Simulation summary

| formula | space group | case | theory | remark | result |
|---|---|---|---|---|---|
| cubic zirconium arsenide Zr4As3 | #220 | - | DFT (r2SCAN) | - | absorption of a small sphere in water (400 to 700 nm) 18 μm²/μm³; absorption of a small sphere in water (700 to 1350 nm) 4.6 μm²/μm³ |
| CsAcNb2O7 | P4/mmm | - | DFT (r2SCAN) | - | formation energy -3.1 eV/atom |
| orthorhombic Bi2OS2 | #67 | antimony on the sulfur site (4-fold site), 1/12 substitution | DFT (LDA) | doubtful: it includes the strain energy of another functional's geometry | substitution energy 2.0 eV |
| Bi2Sn3Se6 | R-3m | electrons | HSE06 with spin–orbit coupling | - | Seebeck coefficient at 300 K (doping 1e+18 per cm³) 66 μV/K; Seebeck coefficient at 300 K (doping 1e+19 per cm³) -110 μV/K; Seebeck coefficient at 300 K (doping 1e+20 per cm³) -81 μV/K |